Crystal	Symmetry	Functional	Remark	Result	measured
CsCl-type YRh	-	r2SCAN meta-GGA	-	density 7.99 g/cm³; energy above competing phases -81 meV/atom; cohesive energy 5.65 eV/atom; states at Fermi level 0.44 per eV per atom	-
non-crystalline Hf$_{0.52}$Y$_{0.37}$Ti$_{0.11}$O$_{1.81}$	-	r2SCAN+rVV10	a learned potential made the glass	density 7.395 g/cm³; Young's modulus 145.259 GPa; mean coordination of the cations 6.426; mean bond length 2.171 Å; formation energy -3.763 eV/atom	-
chalcopyrite silver indium selenide	I$\bar{4}$2d, No. 122	r2SCAN meta-GGA	-	density 5.627 g/cm³; mean distance to the nearest neighbour 2.621 Å; lattice constant a 6.151 Å; lattice constant c 11.87 Å; mean distance from the Ag site to its 4 nearest neighbours 2.658 Å	density 5.81 g/cm³ (chalcopyrite, X-ray), a = 6.102, c = 11.69 Å (chalcopyrite, 298 K)
Li$_{5}$V$_{2}$Fe$_{4}$C$_{2}$F$_{5}$	P4/nmm, No. 129	r2SCAN meta-GGA	-	density 4.80 g/cm³; energy above competing phases 37 meV/atom; cohesive energy 4.94 eV/atom; states at Fermi level 0.27 per eV per atom	-
MgCoIr2B	P4/mmm	r2SCAN meta-GGA	-	density 12.48 g/cm³; mean distance to the nearest neighbour 2.143 Å; lattice constant a 4.070 Å; lattice constant c 3.844 Å; mean distance from the Ir site to its 2 nearest neighbours 2.035 Å	-
TaVRu	P4/nmm, No. 129	r2SCAN meta-GGA	-	density 12.3 g/cm³	-
In$_{2}$AsN	P4/mmm, No. 123	r2SCAN meta-GGA	-	density 7.291 g/cm³; mean distance to the nearest neighbour 2.617 Å; mean distance from N to its 6 nearest neighbours 2.627 Å; mean distance from As to its 6 nearest neighbours 2.627 Å	-
calcium tellurite	P2$_{1}$, No. 4	r2SCAN+rVV10	-	density 4.33 g/cm³; energy above competing phases 21 meV/atom; cohesive energy 4.82 eV/atom	-